| formula | space group | method | result |
|---|---|---|---|
| LiPu4F10 | P-1 | r²SCAN | E_hull 98 meV/atom; cohesion energy 5.24 eV atom⁻¹; D(EF) 0.72 per eV per atom; bare linear specific-heat coefficient γb 25.5 mJ/(mol K²); volumetric mass density 8.51 g cm⁻³; E_form (SOC) -3.607 eV atom⁻¹ |
| CaAg7F12 | Immm | r²SCAN | E_hull 63 meV/atom; cohesion energy 3.28 eV atom⁻¹; D(EF) 0.19 per eV per atom; bare linear specific-heat coefficient γb 8.8 mJ/(mol K²); volumetric mass density 5.57 g cm⁻³ |
| Hf2FeNiIr2Al2 | P-4m2 | r²SCAN | E_hull 27 meV/atom; cohesion energy 6.22 eV atom⁻¹; D(EF) 0.37 per eV per atom; bare linear specific-heat coefficient γb 6.96 mJ/(mol K²); volumetric mass density 12.77 g cm⁻³; E_form (SOC) -0.787 eV atom⁻¹ |
| La2CuGa3 | Fmmm | r²SCAN | E_hull 23 meV/atom; cohesion energy 4.02 eV atom⁻¹; D(EF) 0.74 per eV per atom; bare linear specific-heat coefficient γb 10.50 mJ/(mol K²); volumetric mass density 6.56 g cm⁻³ |
| GdCoSnH2 | P63/mmc | r²SCAN | E_hull 72 meV/atom; cohesion energy 3.76 eV atom⁻¹; D(EF) 0.41 per eV per atom; bare linear specific-heat coefficient γb 4.90 mJ/(mol K²); volumetric mass density 8.32 g cm⁻³; E_form (SOC) -0.425 eV atom⁻¹ |
| ZrAg3 | Pmmn | r²SCAN | E_hull 36 meV/atom; cohesion energy 3.60 eV atom⁻¹; D(EF) 0.65 per eV per atom; bare linear specific-heat coefficient γb 6.12 mJ/(mol K²); volumetric mass density 9.43 g cm⁻³ |
| LaFeIn2 | Cmcm | r²SCAN | E_hull 241 meV/atom; cohesion energy 3.61 eV atom⁻¹; D(EF) 0.48 per eV per atom; bare linear specific-heat coefficient γb 4.56 mJ/(mol K²); volumetric mass density 7.33 g cm⁻³ |
| LaPt2Sb2 | P4/nmm | r²SCAN | E_hull 23 meV/atom; cohesion energy 5.06 eV atom⁻¹; D(EF) 0.30 per eV per atom; bare linear specific-heat coefficient γb 3.60 mJ/(mol K²); volumetric mass density 11.14 g cm⁻³; E_form (SOC) -0.948 eV atom⁻¹ |
| Yb5Ru19P12 | P-62m | r²SCAN | E_hull 0.0 meV/atom; cohesion energy 5.59 eV atom⁻¹; D(EF) 0.96 per eV per atom; bare linear specific-heat coefficient γb 81.4 mJ/(mol K²); volumetric mass density 9.91 g cm⁻³; E_form (SOC) -0.867 eV atom⁻¹ |
| RhAs4 | P21/c | r²SCAN | E_hull 108 meV/atom; cohesion energy 3.67 eV atom⁻¹; D(EF) 0.19 per eV per atom; bare linear specific-heat coefficient γb 2.25 mJ/(mol K²); volumetric mass density 7.01 g cm⁻³ |
| MgNiCuZn | F-43m | r²SCAN | E_hull 86 meV/atom; cohesion energy 3.05 eV atom⁻¹; D(EF) 0.39 per eV per atom; bare linear specific-heat coefficient γb 3.68 mJ/(mol K²); volumetric mass density 6.79 g cm⁻³ |
| La8Bi5Se | I-4 | r²SCAN+rVV10 | E_hull 60 meV/atom; cohesion energy 4.74 eV atom⁻¹; D(EF) 0.96 per eV per atom; bare linear specific-heat coefficient γb 31.6 mJ/(mol K²); volumetric mass density 8.08 g cm⁻³; E_form (SOC) -1.207 eV atom⁻¹ |
| Ca3PdPt | P21/c | r²SCAN | E_hull 35 meV/atom; cohesion energy 3.94 eV atom⁻¹; D(EF) 0.37 per eV per atom; bare linear specific-heat coefficient γb 4.30 mJ/(mol K²); volumetric mass density 5.33 g cm⁻³; E_form (SOC) -0.704 eV atom⁻¹ |
| Mg2Pd3In3 | P63/mcm | r²SCAN | E_hull 40 meV/atom; cohesion energy 3.42 eV atom⁻¹; D(EF) 0.22 per eV per atom; bare linear specific-heat coefficient γb 4.08 mJ/(mol K²); volumetric mass density 7.98 g cm⁻³ |
| NdCr2Si2 | I4/mmm | r²SCAN | E_hull 0.0 meV/atom; D(EF) 0.42 per eV per atom; bare linear specific-heat coefficient γb 4.95 mJ/(mol K²); volumetric mass density 5.63 g cm⁻³; M_tot (excl. 4f) 0.00 μB per formula unit |
| SrPdCuAs2 | I-4m2 | r²SCAN | E_hull 12 meV/atom; cohesion energy 3.83 eV atom⁻¹; D(EF) 0.26 per eV per atom; bare linear specific-heat coefficient γb 3.10 mJ/(mol K²); volumetric mass density 7.00 g cm⁻³ |